Simulation summary

| formula | symmetry | system | method | remark | result |
|---|---|---|---|---|---|
| CuZnPdF₆ | P-31c | - | r2SCAN meta-GGA | - | in-plane (ab) hole effective mass 3.2 m_0; hole eff. mass (c direction) 2.6 m_0 |
| HfTiZnIn | P4mm | +1.2% biaxial strain in the (001) plane | rev-vdW-DF2 | - | average volume per atom 18.6 A^3/atom |
| RhGe₂ | I4/mcm | - | HISS | - | calculated VBM–CBM gap 0.00 eV |
| NaIrF6 | C2/m | - | r2SCAN shifted to the HSE06 gap | - | long-wavelength refractive index 1.58; electronic contribution to the dielectric constant 2.49; n at 589 nm 1.54; double refraction at long wavelengths 0.017; optical anisotropy Δn (589 nm) 0.208; direct absorption edge (α = 1 μm⁻¹) 2.00 eV |
| C₃H₉N₃O₃ | P-1 | - | r2SCAN+rVV10 shifted to the HSE06 gap | - | direct absorption edge (α = 1 μm⁻¹) 6.32 eV; calculated onset–gap separation (E_onset − E_gap) 0.69 eV; direct absorption edge (α = 10 μm⁻¹) 6.41 eV; α_dir(589 nm) 0.00 per μm; ideal PCE at 0.5 μm absorber thickness (direct transitions only) 0.0 % |
| ordered SnSe₁.₅Te₀.₅ | P3m1 | - | HSE06+D3(BJ) | - | single-crystal elastic constant C44 12.98 GPa; Poisson's ratio νH in the Hill approximation 0.273 |
| MnAl₂Te₄ | I-42m | - | r2SCAN+rVV10 | - | Curie-Weiss temperature θCW -55 K |
| RhV4S8 | P-1 | - | r2SCAN meta-GGA | - | Vzz(Rh) -3.16 ×10²¹ V/m²; (Vxx − Vyy)/Vzz at the Rh site 0.96 |
| LiSr3RuO6 | R-3c | (10-11) surface, ending in half a plane of LiSr over O, from the bulk band edges | HSE06 hybrid DFT | - | surface EA 2.36 eV |
| ScInSnI₆ | P312 | - | r2SCAN+rVV10 | - | in-plane electron effective mass m*ab 7.9 m_0; me* along c 2.0 m_0 |
| BaCaFe₄O₇ | Cc | - | r2SCAN+U | - | elastic stiffness constant C44 25.1 GPa; elastic stiffness constant C55 32.9 GPa; elastic stiffness constant C66 32.8 GPa; elastic stiffness constant C15 -0.8 GPa; elastic stiffness constant C25 4.4 GPa; elastic stiffness constant C35 0.6 GPa |
| Sr₆CaHf(BO₃)₆ | R-3 | Ho replacing Ca (Ho(Ca)) | r2SCAN with HSE06 band edges | 4f levels left out | (0/+1) donor level above the valence band 5.14 eV; (0/+1) donor level below the conduction band 1.33 eV |
| LaTi₂FeO₆ | R3 | - | DFT (PBEsol) | - | E_f -2.78 eV atom⁻¹ |
| InAl₆Sb₇ | R3 | - | SevenNet-0+D3(BJ) (machine-learned potential) | - | average volume per atom 30.0 A^3/atom |
| CsPaTeO6 | Imma | - | HSE06 hybrid DFT | - | calculated lowest direct bandgap 4.00 eV; bandgap calculated with spin–orbit coupling (SOC) 3.89 eV; calculated direct gap Eg,dir with spin-orbit coupling included 3.89 eV |
| Ba5Nb4O15 | P-3m1 | - | r2SCAN meta-GGA | - | specific heat c at room temperature 0.383 kJ/(kg K) |